Calculated properties

Q: What does LDA give for Mn2NiGaN (P4/mmm)?
A: The unit-cell volume is 51.27 Å³, the number of formula units Z is 1 and the volume per atom is 10.25 Å³.